First-principles data

Within DFT (PBEsol), Cs2GeCl3I3 (R3m) is found to have a unit cell volume (hexagonal axes) of 987.6 Å³, a number of atoms in the cell of 27 and a volume per atom of 36.58 Å³.
CdMnTe2 (P4/mmm) was studied in DFT-LDA (remark: not the ground state), where its unit cell volume (4 atoms) equals 99.15 Å³ and its volume per atom equals 24.79 Å³.